- La4MgRu2 [P1]: r2SCAN density of states at the Fermi level 0.69 per eV per atom